Crystal  Symmetry  Theory  Unit-cell volume [Å³]  Number of formula units Z
As1 K1 Mg1 O4  I-4  PBEsol  246.8  2